Simulation summary

We ran r²SCAN on Li6Pb2O7 (P-1) and found that its mean Bader atomic volume of lithium is 3.2 Å3, its mean Bader atomic volume of lead is 13.9 Å3 and its mean Bader atomic volume of oxygen is 17.3 Å3.
When Ni2Cu3Zn3 (Pmmm) is calculated with r²SCAN, the mean Bader atomic volume of nickel is 12.1 Å3, the mean Bader atomic volume of copper is 11.8 Å3 and the mean Bader atomic volume of zinc is 11.5 Å3.
We ran r2SCAN+rVV10 on Na3Bi2ScSe6 (C2/m) and found that its mean Bader atomic volume of sodium is 9.6 Å3, its mean Bader atomic volume of bismuth is 23.0 Å3, its mean Bader atomic volume of scandium is 11.1 Å3 and its mean Bader atomic volume of selenium is 36.0 Å3.
We ran r²SCAN on ZrPt2Zn3 (P6/mmm) and found that its mean Bader atomic volume of zirconium is 16.0 Å3, its mean Bader atomic volume of platinum is 20.4 Å3 and its mean Bader atomic volume of zinc is 13.1 Å3.
When CaCrP4O12 (C2/c) is calculated with r2SCAN+U, the mean Bader atomic volume of calcium is 11.9 Å3, the mean Bader atomic volume of chromium is 10.3 Å3, the mean Bader atomic volume of phosphorus is 2.9 Å3 and the mean Bader atomic volume of oxygen is 16.6 Å3.
We ran r2SCAN+U on K2UI5 (Pnma) and found that its mean Bader atomic volume of potassium is 23.4 Å3, its mean Bader atomic volume of uranium is 24.5 Å3 and its mean Bader atomic volume of iodine is 51.7 Å3.
When RuRh5 (Cmmm) is calculated with r²SCAN, the mean Bader atomic volume of ruthenium is 13.3 Å3 and the mean Bader atomic volume of rhodium is 13.7 Å3.
When Ti2TaPd (P4/mmm) is calculated with r²SCAN, the mean Bader atomic volume of titanium is 11.1 Å3, the mean Bader atomic volume of tantalum is 21.9 Å3 and the mean Bader atomic volume of palladium is 21.5 Å3.
We ran r²SCAN on Mg3Ni20B6 (Fm-3m) and found that its mean Bader atomic volume of magnesium is 4.9 Å3, its mean Bader atomic volume of nickel is 11.4 Å3 and its mean Bader atomic volume of boron is 7.3 Å3.
We ran r2SCAN+rVV10 on K3OBr (P4/mbm) and found that its mean Bader atomic volume of potassium is 22.3 Å3, its mean Bader atomic volume of oxygen is 21.0 Å3 and its mean Bader atomic volume of bromine is 48.6 Å3.
When Ca2MnGaS5 (Cmc21) is calculated with r²SCAN, the mean Bader atomic volume of calcium is 13.7 Å3, the mean Bader atomic volume of manganese is 10.8 Å3, the mean Bader atomic volume of gallium is 11.8 Å3 and the mean Bader atomic volume of sulfur is 27.6 Å3.
We ran r2SCAN+rVV10 on Cs2OsCl6 (I4/mmm) and found that its mean Bader atomic volume of cesium is 34.7 Å3, its mean Bader atomic volume of osmium is 13.7 Å3 and its mean Bader atomic volume of chlorine is 29.2 Å3.
When La5Ni2Cu5 (C2/m) is calculated with r²SCAN, the mean Bader atomic volume of lanthanum is 23.9 Å3, the mean Bader atomic volume of nickel is 18.6 Å3 and the mean Bader atomic volume of copper is 22.2 Å3.
When TlBaBr3 (Cmcm) is calculated with r2SCAN+rVV10, the mean Bader atomic volume of thallium is 33.1 Å3, the mean Bader atomic volume of barium is 27.9 Å3 and the mean Bader atomic volume of bromine is 42.6 Å3.
When RbK3F4 (Cmmm) is calculated with r²SCAN, the mean Bader atomic volume of rubidium is 25.2 Å3, the mean Bader atomic volume of potassium is 19.9 Å3 and the mean Bader atomic volume of fluorine is 18.2 Å3.
When Sc2GaSn (P2_1/m) is calculated with r²SCAN, the mean Bader atomic volume of scandium is 13.0 Å3, the mean Bader atomic volume of gallium is 27.6 Å3 and the mean Bader atomic volume of tin is 33.6 Å3.
When Nb2MoCr (Imma) is calculated with r²SCAN, the mean Bader atomic volume of niobium is 15.7 Å3, the mean Bader atomic volume of molybdenum is 17.8 Å3 and the mean Bader atomic volume of chromium is 14.1 Å3.
When CrPd2Ag (P4/mmm) is calculated with r²SCAN, the mean Bader atomic volume of chromium is 11.4 Å3, the mean Bader atomic volume of palladium is 17.2 Å3 and the mean Bader atomic volume of silver is 15.9 Å3.
We ran r²SCAN on LaNiAl2 (Cmcm) and found that its mean Bader atomic volume of lanthanum is 23.8 Å3, its mean Bader atomic volume of nickel is 26.5 Å3 and its mean Bader atomic volume of aluminum is 14.5 Å3.
When Zr2IrIn (P4/mmm) is calculated with r²SCAN, the mean Bader atomic volume of zirconium is 15.2 Å3, the mean Bader atomic volume of iridium is 23.1 Å3 and the mean Bader atomic volume of indium is 26.0 Å3.
We ran r²SCAN on BaNi8P4 (I4/m) and found that its mean Bader atomic volume of barium is 23.8 Å3, its mean Bader atomic volume of nickel is 11.1 Å3 and its mean Bader atomic volume of phosphorus is 15.6 Å3.
We ran r²SCAN on Mg8In2Ga3 (Cmmm) and found that its mean Bader atomic volume of magnesium is 8.6 Å3, its mean Bader atomic volume of indium is 54.3 Å3 and its mean Bader atomic volume of gallium is 40.3 Å3.
When FePd4ZnGa2 (P4/mmm) is calculated with r²SCAN, the mean Bader atomic volume of iron is 10.8 Å3, the mean Bader atomic volume of palladium is 16.8 Å3, the mean Bader atomic volume of zinc is 11.2 Å3 and the mean Bader atomic volume of gallium is 12.2 Å3.
When Sr3PdAu3 (C2/m) is calculated with r²SCAN, the mean Bader atomic volume of strontium is 20.4 Å3, the mean Bader atomic volume of palladium is 26.9 Å3 and the mean Bader atomic volume of gold is 34.9 Å3.